Calculated properties

Calculations on BaZrIr₄Al₃ in P4/mmm, tetragonal with r²SCAN yield a volume of the unit cell of 166.5 Å³ and a number of atoms in the cell of 9.
Calculations on IrCoCu₂Al₆ in P3m1, trigonal with PET-OMat-S (machine-learned potential) yield a unit cell volume of 148.9 Å³, a number of atoms in the cell of 10 and a volume per atom of 14.89 Å³.
With r2SCAN+rVV10, we obtain for TaCuAl in P-62m a cell volume V (Z = 3) of 131.7 Å³.
With MACE-MPA-0 (machine-learned potential), we obtain for La₂Pd₂Pt₄Ga in C2, monoclinic a unit cell volume (Z = 2) of 352.7 Å³ and a volume per atom of 19.59 Å³.